DFT results

Task: estimate the r2SCAN meta-GGA result for half-Heusler TiNiSn (F-43m).
Answer: conventional cell volume (12 atoms) 205.9 Å³ and volume per atom 17.16 Å³